First-principles data

Calculations on Y3ScO6 (Cmc2_1) with r²SCAN yield a phonon free energy Fph(50 K) of 61 meV atom⁻¹, a phonon free energy Fph(100 K) of 60 meV atom⁻¹, a phonon free energy Fph(200 K) of 51 meV atom⁻¹, a phonon free energy Fph(298 K) of 35 meV atom⁻¹, a phonon free energy Fph(600 K) of -53 meV atom⁻¹ and a phonon free energy Fph(1000 K) of -225 meV atom⁻¹.

With r²SCAN, we obtain for Mg5Si2O8F2 (P21/c) a phonon free energy Fph(50 K) of 82 meV atom⁻¹, a phonon free energy Fph(100 K) of 82 meV atom⁻¹, a phonon free energy Fph(200 K) of 77 meV atom⁻¹, a phonon free energy Fph(298 K) of 65 meV atom⁻¹, a phonon free energy Fph(600 K) of -3 meV atom⁻¹ and a phonon free energy Fph(1000 K) of -148 meV atom⁻¹.

With r²SCAN, we obtain for KNa2GaO3 (Pnma) a phonon free energy Fph(50 K) of 51 meV atom⁻¹, a phonon free energy Fph(100 K) of 48 meV atom⁻¹, a phonon free energy Fph(200 K) of 35 meV atom⁻¹, a phonon free energy Fph(298 K) of 13 meV atom⁻¹, a phonon free energy Fph(600 K) of -93 meV atom⁻¹ and a phonon free energy Fph(1000 K) of -292 meV atom⁻¹.

Calculations on Mg3(BO3)(OH)3 (P6_3/m) with r²SCAN yield a phonon free energy Fph(50 K) of 137 meV atom⁻¹, a phonon free energy Fph(100 K) of 137 meV atom⁻¹, a phonon free energy Fph(200 K) of 133 meV atom⁻¹, a phonon free energy Fph(298 K) of 123 meV atom⁻¹, a phonon free energy Fph(600 K) of 64 meV atom⁻¹ and a phonon free energy Fph(1000 K) of -63 meV atom⁻¹.

With r²SCAN, we obtain for NaAlP2S6 (Fdd2) a phonon free energy Fph(50 K) of 51 meV atom⁻¹, a phonon free energy Fph(100 K) of 48 meV atom⁻¹, a phonon free energy Fph(200 K) of 35 meV atom⁻¹, a phonon free energy Fph(298 K) of 13 meV atom⁻¹, a phonon free energy Fph(600 K) of -94 meV atom⁻¹ and a phonon free energy Fph(1000 K) of -294 meV atom⁻¹.

Calculations on YPS4 (P-1) with r²SCAN+rVV10 yield a phonon free energy Fph(50 K) of 48 meV atom⁻¹, a phonon free energy Fph(100 K) of 45 meV atom⁻¹, a phonon free energy Fph(200 K) of 30 meV atom⁻¹, a phonon free energy Fph(298 K) of 7 meV atom⁻¹, a phonon free energy Fph(600 K) of -105 meV atom⁻¹ and a phonon free energy Fph(1000 K) of -311 meV atom⁻¹.

With r²SCAN+rVV10, we obtain for antiperovskite Sr3SnO a phonon free energy Fph(50 K) of 26 meV atom⁻¹, a phonon free energy Fph(100 K) of 21 meV atom⁻¹, a phonon free energy Fph(200 K) of -3 meV atom⁻¹, a phonon free energy Fph(298 K) of -38 meV atom⁻¹, a phonon free energy Fph(600 K) of -188 meV atom⁻¹ and a phonon free energy Fph(1000 K) of -446 meV atom⁻¹.

With r²SCAN+rVV10, we obtain for MgIn2Se4 (R-3m) a phonon free energy Fph(50 K) of 26 meV atom⁻¹, a phonon free energy Fph(100 K) of 21 meV atom⁻¹, a phonon free energy Fph(200 K) of -2 meV atom⁻¹, a phonon free energy Fph(298 K) of -37 meV atom⁻¹, a phonon free energy Fph(600 K) of -185 meV atom⁻¹ and a phonon free energy Fph(1000 K) of -442 meV atom⁻¹.

With r²SCAN, we obtain for SrHf(BO3)2 (R-3) a phonon free energy Fph(50 K) of 94 meV atom⁻¹, a phonon free energy Fph(100 K) of 92 meV atom⁻¹, a phonon free energy Fph(200 K) of 83 meV atom⁻¹, a phonon free energy Fph(298 K) of 68 meV atom⁻¹, a phonon free energy Fph(600 K) of -10 meV atom⁻¹ and a phonon free energy Fph(1000 K) of -164 meV atom⁻¹.

Calculations on BiZrTaO6 (P-31c) with r²SCAN yield a phonon free energy Fph(50 K) of 61 meV atom⁻¹, a phonon free energy Fph(100 K) of 58 meV atom⁻¹, a phonon free energy Fph(200 K) of 46 meV atom⁻¹, a phonon free energy Fph(298 K) of 26 meV atom⁻¹, a phonon free energy Fph(600 K) of -72 meV atom⁻¹ and a phonon free energy Fph(1000 K) of -258 meV atom⁻¹.

With r²SCAN+U, we obtain for CrTiAsO6 (P-31c) a phonon free energy Fph(50 K) of 80 meV atom⁻¹, a phonon free energy Fph(100 K) of 80 meV atom⁻¹, a phonon free energy Fph(200 K) of 74 meV atom⁻¹, a phonon free energy Fph(298 K) of 63 meV atom⁻¹, a phonon free energy Fph(600 K) of -4 meV atom⁻¹ and a phonon free energy Fph(1000 K) of -147 meV atom⁻¹.

With r²SCAN+U, we obtain for orthorhombic perovskite DyCoO3 a phonon free energy Fph(50 K) of 70 meV atom⁻¹, a phonon free energy Fph(100 K) of 69 meV atom⁻¹, a phonon free energy Fph(200 K) of 61 meV atom⁻¹, a phonon free energy Fph(298 K) of 47 meV atom⁻¹, a phonon free energy Fph(600 K) of -33 meV atom⁻¹ and a phonon free energy Fph(1000 K) of -195 meV atom⁻¹.

Calculations on CuAlGeTe4 (I-4) with r²SCAN+rVV10 yield a phonon free energy Fph(50 K) of 26 meV atom⁻¹, a phonon free energy Fph(100 K) of 20 meV atom⁻¹, a phonon free energy Fph(200 K) of -5 meV atom⁻¹, a phonon free energy Fph(298 K) of -41 meV atom⁻¹, a phonon free energy Fph(600 K) of -195 meV atom⁻¹ and a phonon free energy Fph(1000 K) of -457 meV atom⁻¹.

With r²SCAN+rVV10, we obtain for BaPdS2 (Cmcm) a phonon free energy Fph(50 K) of 31 meV atom⁻¹, a phonon free energy Fph(100 K) of 26 meV atom⁻¹, a phonon free energy Fph(200 K) of 5 meV atom⁻¹, a phonon free energy Fph(298 K) of -27 meV atom⁻¹, a phonon free energy Fph(600 K) of -167 meV atom⁻¹ and a phonon free energy Fph(1000 K) of -411 meV atom⁻¹.

With r²SCAN, we obtain for CuIn2AsS2 (I-4m2) a phonon free energy Fph(50 K) of 30 meV atom⁻¹, a phonon free energy Fph(100 K) of 25 meV atom⁻¹, a phonon free energy Fph(298 K) of -29 meV atom⁻¹, a phonon free energy Fph(600 K) of -172 meV atom⁻¹ and a phonon free energy Fph(1000 K) of -420 meV atom⁻¹.

With r²SCAN, we obtain for BaSn(OH)6 (P21/c) a phonon free energy Fph(50 K) of 167 meV atom⁻¹, a phonon free energy Fph(100 K) of 166 meV atom⁻¹, a phonon free energy Fph(200 K) of 158 meV atom⁻¹, a phonon free energy Fph(298 K) of 144 meV atom⁻¹, a phonon free energy Fph(600 K) of 75 meV atom⁻¹ and a phonon free energy Fph(1000 K) of -62 meV atom⁻¹.

Calculations on Ba3In(BO3)3 (R-3) with r²SCAN yield a phonon free energy Fph(50 K) of 84 meV atom⁻¹, a phonon free energy Fph(100 K) of 82 meV atom⁻¹, a phonon free energy Fph(200 K) of 71 meV atom⁻¹, a phonon free energy Fph(298 K) of 53 meV atom⁻¹, a phonon free energy Fph(600 K) of -34 meV atom⁻¹ and a phonon free energy Fph(1000 K) of -201 meV atom⁻¹.

Calculations on CHKN4O (P2_1/c) with r²SCAN+rVV10 yield a phonon free energy Fph(50 K) of 141 meV atom⁻¹, a phonon free energy Fph(100 K) of 139 meV atom⁻¹, a phonon free energy Fph(200 K) of 130 meV atom⁻¹, a phonon free energy Fph(298 K) of 115 meV atom⁻¹, a phonon free energy Fph(600 K) of 46 meV atom⁻¹ and a phonon free energy Fph(1000 K) of -90 meV atom⁻¹.

Calculations on TiMnIrGe (F-43m) with r²SCAN yield a phonon free energy Fph(50 K) of 39 meV atom⁻¹, a phonon free energy Fph(100 K) of 37 meV atom⁻¹, a phonon free energy Fph(200 K) of 23 meV atom⁻¹, a phonon free energy Fph(298 K) of -1 meV atom⁻¹, a phonon free energy Fph(600 K) of -115 meV atom⁻¹ and a phonon free energy Fph(1000 K) of -326 meV atom⁻¹.

Calculations on ordered Sr0.5Ca0.5AlSiN3 (P1) with r²SCAN yield a phonon free energy Fph(50 K) of 90 meV atom⁻¹, a phonon free energy Fph(100 K) of 89 meV atom⁻¹, a phonon free energy Fph(200 K) of 83 meV atom⁻¹, a phonon free energy Fph(298 K) of 72 meV atom⁻¹, a phonon free energy Fph(600 K) of 5 meV atom⁻¹ and a phonon free energy Fph(1000 K) of -135 meV atom⁻¹.

Calculations on NaGdRe4O16·4H2O (P-4n2) with r²SCAN yield a phonon free energy Fph(50 K) of 127 meV atom⁻¹, a phonon free energy Fph(100 K) of 124 meV atom⁻¹, a phonon free energy Fph(200 K) of 112 meV atom⁻¹, a phonon free energy Fph(298 K) of 93 meV atom⁻¹, a phonon free energy Fph(600 K) of 5 meV atom⁻¹ and a phonon free energy Fph(1000 K) of -160 meV atom⁻¹.

With r²SCAN, we obtain for KLiS (P4/nmm) a phonon free energy Fph(50 K) of 39 meV atom⁻¹, a phonon free energy Fph(100 K) of 36 meV atom⁻¹, a phonon free energy Fph(200 K) of 21 meV atom⁻¹, a phonon free energy Fph(298 K) of -4 meV atom⁻¹, a phonon free energy Fph(600 K) of -124 meV atom⁻¹ and a phonon free energy Fph(1000 K) of -340 meV atom⁻¹.

Calculations on YMnAlO5 (Pbam) with r²SCAN+U yield a phonon free energy Fph(50 K) of 79 meV atom⁻¹, a phonon free energy Fph(100 K) of 79 meV atom⁻¹, a phonon free energy Fph(200 K) of 73 meV atom⁻¹, a phonon free energy Fph(298 K) of 62 meV atom⁻¹, a phonon free energy Fph(600 K) of -6 meV atom⁻¹ and a phonon free energy Fph(1000 K) of -151 meV atom⁻¹.

With r²SCAN, we obtain for half-Heusler ZrIrAs a phonon free energy Fph(50 K) of 31 meV atom⁻¹, a phonon free energy Fph(100 K) of 28 meV atom⁻¹, a phonon free energy Fph(200 K) of 10 meV atom⁻¹, a phonon free energy Fph(298 K) of -19 meV atom⁻¹, a phonon free energy Fph(600 K) of -151 meV atom⁻¹ and a phonon free energy Fph(1000 K) of -384 meV atom⁻¹.

Calculations on Tb2SiO4Se (Pbcm) with r²SCAN yield a phonon free energy Fph(50 K) of 68 meV atom⁻¹, a phonon free energy Fph(100 K) of 66 meV atom⁻¹, a phonon free energy Fph(200 K) of 54 meV atom⁻¹, a phonon free energy Fph(298 K) of 35 meV atom⁻¹, a phonon free energy Fph(600 K) of -59 meV atom⁻¹ and a phonon free energy Fph(1000 K) of -239 meV atom⁻¹.

Calculations on BiAsS3 (Pnma) with r²SCAN+rVV10 yield a phonon free energy Fph(50 K) of 30 meV atom⁻¹, a phonon free energy Fph(100 K) of 25 meV atom⁻¹, a phonon free energy Fph(200 K) of 4 meV atom⁻¹, a phonon free energy Fph(298 K) of -29 meV atom⁻¹, a phonon free energy Fph(600 K) of -170 meV atom⁻¹ and a phonon free energy Fph(1000 K) of -417 meV atom⁻¹.

With r²SCAN+rVV10, we obtain for ordered Cd0.5Zn0.5Se (R3m) a phonon free energy Fph(50 K) of 24 meV atom⁻¹, a phonon free energy Fph(100 K) of 18 meV atom⁻¹, a phonon free energy Fph(200 K) of -7 meV atom⁻¹, a phonon free energy Fph(298 K) of -43 meV atom⁻¹, a phonon free energy Fph(600 K) of -197 meV atom⁻¹ and a phonon free energy Fph(1000 K) of -461 meV atom⁻¹.

Calculations on dravite (NaMg3Al6Si6O18(BO3)3(OH)4) with r²SCAN yield a phonon free energy Fph(50 K) of 115 meV atom⁻¹, a phonon free energy Fph(100 K) of 115 meV atom⁻¹, a phonon free energy Fph(200 K) of 110 meV atom⁻¹, a phonon free energy Fph(298 K) of 101 meV atom⁻¹, a phonon free energy Fph(600 K) of 43 meV atom⁻¹ and a phonon free energy Fph(1000 K) of -83 meV atom⁻¹.

Calculations on Cr3AlB4 (Pmmm) with r²SCAN yield a phonon free energy Fph(50 K) of 88 meV atom⁻¹, a phonon free energy Fph(100 K) of 88 meV atom⁻¹, a phonon free energy Fph(200 K) of 83 meV atom⁻¹, a phonon free energy Fph(298 K) of 73 meV atom⁻¹, a phonon free energy Fph(600 K) of 11 meV atom⁻¹ and a phonon free energy Fph(1000 K) of -124 meV atom⁻¹.

With r²SCAN, we obtain for α′-Ga2S3 (Cc) a phonon free energy Fph(50 K) of 42 meV atom⁻¹, a phonon free energy Fph(100 K) of 39 meV atom⁻¹, a phonon free energy Fph(200 K) of 24 meV atom⁻¹, a phonon free energy Fph(298 K) of -1 meV atom⁻¹, a phonon free energy Fph(600 K) of -118 meV atom⁻¹ and a phonon free energy Fph(1000 K) of -331 meV atom⁻¹.

With r²SCAN+rVV10, we obtain for CsGdCdSe3 (Cmcm) a phonon free energy Fph(50 K) of 19 meV atom⁻¹, a phonon free energy Fph(100 K) of 11 meV atom⁻¹, a phonon free energy Fph(200 K) of -18 meV atom⁻¹, a phonon free energy Fph(298 K) of -58 meV atom⁻¹, a phonon free energy Fph(600 K) of -228 meV atom⁻¹ and a phonon free energy Fph(1000 K) of -512 meV atom⁻¹.

With r²SCAN, we obtain for BaNiN3 (C2/m) a phonon free energy Fph(50 K) of 72 meV atom⁻¹, a phonon free energy Fph(100 K) of 68 meV atom⁻¹, a phonon free energy Fph(200 K) of 53 meV atom⁻¹, a phonon free energy Fph(298 K) of 30 meV atom⁻¹, a phonon free energy Fph(600 K) of -78 meV atom⁻¹ and a phonon free energy Fph(1000 K) of -274 meV atom⁻¹.